Computed values

Au₂In₄Sn in #107 by r2SCAN → unit cell volume (14 atoms) 326.4 Å³
In₂SiO₃ in #36 by r2SCAN+rVV10 → unit cell volume 1295 Å³, number of atoms in the cell 72
InTe in Fm-3m by r2SCAN → unit cell volume (Z = 4) 241.5 Å³
HfSnSe₄ in #115 by PBEsol → unit cell volume 145.7 Å³, number of atoms in the cell 6